Computed values

When RbV<sub>4</sub>S<sub>8</sub> [C2/m] is calculated with DFT (r2SCAN), the theoretical whole band gap of the insulating spin is 0.63 eV.
We ran r2SCAN+rVV10 on Rb<sub>3</sub>Ce<sub>3</sub>InSe<sub>8</sub> [R-3m] and found that its theoretical whole band gap of the insulating spin is 1.38 eV.